First-principles data

r²SCAN+rVV10 predicts that Rb2Ni9In8Ga3 [#166] has a relative area of the most exposed facet family in the Wulff construction of 84 %, an equilibrium crystal shape (ECS) flatness of 9.49 and an elongation ratio of the Wulff shape of 1.